First-principles data

PBEsol+DMFT gives Ta2Cr2AlC3 (P63/mmc, no. 194) (-0.5% biaxial strain in the (0001) plane) a Sommerfeld coefficient γ of 19.056 mJ/(mol K²).